{"compound": "BaIn6Pd", "space_group": "#123", "method": "DFT-r2SCAN", "ω_p [eV]": 5.1, "root-mean-square Fermi velocity [×10⁶ m/s]": 0.93, "logarithmic moment ω_ln of the Eliashberg function [meV]": 8.7, "root-mean-square phonon energy ħω_2 weighted by electron–phonon coupling [meV]": 11, "λ⟨(ħω)²⟩ [meV²]": 45, "phonon energy ħω where cumulative λ(ω) reaches λ/2 [meV]": 9.1}
{"compound": "HfNi2Si2", "space_group": "#139", "method": "PBEsol + SOC", "a-axis plasma energy [eV]": 4.7, "c-axis plasma frequency [eV]": 6.5}
{"compound": "Mo5Nb3", "space_group": "#229", "method": "DFT-r2SCAN", "ω_p [eV]": 7.8, "root-mean-square Fermi velocity [×10⁶ m/s]": 0.87, "density of states at the Fermi level for both spins [per eV per atom]": 0.50, "electron-phonon coupling strength": 0.26, "λ_tr": 0.25, "phonon energy ħω where cumulative λ_tr(ω) reaches λ_tr/2 [meV]": 25}
{"compound": "YPtAs", "space_group": "P63/mmc", "method": "PBEsol + SOC", "a-axis plasma energy [eV]": 2.4, "c-axis plasma frequency [eV]": 3.9}
{"compound": "InPd2Sr2", "space_group": "#15", "method": "DFT-r2SCAN", "ω_p [eV]": 2.6, "root-mean-square Fermi velocity [×10⁶ m/s]": 0.46, "density of states at the Fermi level for both spins [per eV per atom]": 0.31, "electron-phonon coupling strength": 0.17, "λ_tr": 0.16, "phonon energy ħω where cumulative λ_tr(ω) reaches λ_tr/2 [meV]": 11}
{"compound": "DyRuAsO", "space_group": "P4/nmm", "method": "DFT-r2SCAN", "ω_p [eV]": 2.8, "root-mean-square Fermi velocity [×10⁶ m/s]": 0.46, "density of states at the Fermi level for both spins [per eV per atom]": 0.23, "electron-phonon coupling strength": 0.21, "λ_tr": 0.20, "phonon energy ħω where cumulative λ_tr(ω) reaches λ_tr/2 [meV]": 18}
{"compound": "Cu2HfP2", "space_group": "#164", "method": "PBEsol + SOC", "ω_p [eV]": 2.9, "root-mean-square Fermi velocity [×10⁶ m/s]": 0.63, "logarithmic moment ω_ln of the Eliashberg function [meV]": 19, "root-mean-square phonon energy ħω_2 weighted by electron–phonon coupling [meV]": 26, "λ⟨(ħω)²⟩ [meV²]": 90, "phonon energy ħω where cumulative λ(ω) reaches λ/2 [meV]": 16}
{"compound": "HoNi2Si2", "space_group": "I4/mmm", "method": "DFT-r2SCAN", "a-axis plasma energy [eV]": 4.7, "c-axis plasma frequency [eV]": 6.0}
{"compound": "ScCoB4", "space_group": "Pbam", "method": "DFT-PBEsol", "a-axis plasma energy [eV]": 3.1, "b-axis plasma energy [eV]": 2.9, "c-axis plasma frequency [eV]": 2.8}
{"compound": "C2SbSc4Se", "space_group": "#187", "method": "PBEsol + SOC", "ω_p [eV]": 3.2, "root-mean-square Fermi velocity [×10⁶ m/s]": 0.54, "logarithmic moment ω_ln of the Eliashberg function [meV]": 9.7, "root-mean-square phonon energy ħω_2 weighted by electron–phonon coupling [meV]": 21, "λ⟨(ħω)²⟩ [meV²]": 150, "phonon energy ħω where cumulative λ(ω) reaches λ/2 [meV]": 7.3}
{"compound": "SnSr", "space_group": "#63", "method": "PBEsol + SOC", "a-axis plasma energy [eV]": 2.8, "b-axis plasma energy [eV]": 1.9, "c-axis plasma frequency [eV]": 3.4}
{"compound": "CaSc2Pd3", "space_group": "P4/mmm", "method": "DFT-r2SCAN", "a-axis plasma energy [eV]": 5.7, "c-axis plasma frequency [eV]": 5.4}
{"compound": "Al2ScZn", "space_group": "#123", "method": "DFT-r2SCAN", "a-axis plasma energy [eV]": 5.5, "c-axis plasma frequency [eV]": 5.8}
{"compound": "MnPd6V", "space_group": "#123", "method": "DFT-PBEsol", "plasma energy of the carriers of each spin [eV]": 2.1, "DOS at E_F per spin channel [per eV per atom]": 0.30, "spin-resolved e–ph coupling parameter, either spin": 0.20, "transport electron-phonon coupling constant for each spin channel": 0.22}
{"compound": "Fe8Mn3Si5", "space_group": "#221", "method": "DFT-PBEsol", "plasma energy of the carriers of each spin [eV]": 1.1, "DOS at E_F per spin channel [per eV per atom]": 0.32, "spin-resolved e–ph coupling parameter, either spin": 0.54, "transport electron-phonon coupling constant for each spin channel": 0.46}